DFT (r2SCAN) run on InScSe2 [No. 166], (11-20) surface, 5.8 Å film finished: surface electron affinity = 3.85 eV